DFT results

With r2SCAN, we obtain for Ta2CS2 (space group P63/mmc) a smallest principal plasma frequency ħω_p of 0.86 eV, a flat-surface absorptance averaged over the solar spectrum of 55 %, a LSPR quality factor −ε′/ε″ (λ = 633 nm) of 0.00, a reflectance at 633 nm of 46 % and a visible light transmittance of a film 10 nm thick of 31 %.